DFT-PBE gives GeTi2O6 (C222) a volume of the unit cell (Z = 2) of 348.5 Å³.
DFT-PBE predicts that BaPb (P212121) has a volume of the unit cell (16 atoms) of 661.0 Å³.
r2SCAN+rVV10 gives Mg3Tl2Cl6 (P-3m1) a volume of the unit cell (11 atoms) of 267.7 Å³.
DFT-r2SCAN predicts that silver nickelate (AgNiO2) (Cm) has a volume of the unit cell of 778.2 Å³ and a number of formula units Z of 16.
DFT-r2SCAN predicts that YAg5Ga7 (Imm2) has a volume of the unit cell (Z = 2) of 466.7 Å³.
SCAN gives Ag3Nb (Fm-3m) a volume of the unit cell (16 atoms) of 274.1 Å³.
r2SCAN+U predicts that Ba2Cu2CoAmO7 (Pmm2) has a volume of the unit cell (13 atoms) of 177.2 Å³.
DFT-r2SCAN gives ScAlO3 (Pm-3m) a volume of the unit cell of 47.06 Å³ and a number of atoms in the cell of 5.
DFT-r2SCAN predicts that RbCs2 (P63/mmc) has a volume of the unit cell (6 atoms) of 682.7 Å³ and a volume per atom of 113.8 Å³.
r2SCAN+rVV10 predicts that AlIn2Zr3 (P4/mmm) has a volume of the unit cell of 125.0 Å³ and a number of formula units Z of 1.
DFT-HSE06 predicts that InAlSe2 (C2/c) has a volume of the unit cell of 447.4 Å³ and a number of formula units Z of 4.
DFT-PBEsol predicts that Ru2SrO6 (P-31m) has a volume of the unit cell (Z = 1) of 121.2 Å³.
r2SCAN+rVV10 predicts that SnGeSTe (Pm) has a volume of the unit cell of 212.0 Å³ and a number of formula units Z of 2.
DFT-r2SCAN gives TiPt2Ni (I-4m2) a volume of the unit cell (8 atoms) of 111.9 Å³.
r2SCAN+D3(BJ) gives C10H24P2O4 (C2/m) a volume of the unit cell (80 atoms) of 741.9 Å³.
LAK gives Be2SrP2 (I4/mmm) a volume of the unit cell of 170.5 Å³ and a number of atoms in the cell of 10.